PBE run on In3P2Sb (space group I-4m2) finished: cell volume = 353.9 Å³, number of atoms in the cell = 12
B1WC run on gallium phosphate (space group I-4) finished: unit cell volume = 182.7 Å³, number of atoms in the cell = 12, volume per atom = 15.23 Å³